zinc-blende GaN / PBEsol / volume of the unit cell: 90.92 Å³ / number of atoms in the cell: 8
MoWIrCu (F222) / MACE-MPA-0 (machine-learned potential) / volume of the unit cell: 231.7 Å³ / number of formula units Z: 4
HfS2 (Pa-3) / optB88-vdW / volume of the unit cell (12 atoms): 244.7 Å³
SnGe (F-43m, #216) / PET-OMAD-S (machine-learned potential) / volume of the unit cell (8 atoms): 228.2 Å³
Sc10HfZrAg8 (I4/mmm, #139) / PET-MAD-S 1.6 (machine-learned potential) / volume of the unit cell: 830.3 Å³ / number of formula units Z: 2
Cd7Se2Te5 (R3m, #160) / PET-OMat-S (machine-learned potential) / volume of the unit cell (hexagonal axes): 1447 Å³ / number of formula units Z: 3
Ni3Cd2Sn2 (C2/m, #12) / PBE / volume of the unit cell: 254.1 Å³ / number of atoms in the cell: 14
Hf7TiMo6 (Pm) / r2SCAN / volume of the unit cell: 259.1 Å³ / number of atoms in the cell: 14